## cubic Ta(111)/hexagonal Y$_5$Si$_3$(0001) interface
r2SCAN+rVV10 results
W$_{sep}$: 3.53 J m-2
minimum atom–atom distance between film and substrate: 2.60 Å
contact potential difference Φ(Ta) − Φ(Y$_5$Si$_3$): 0.25 eV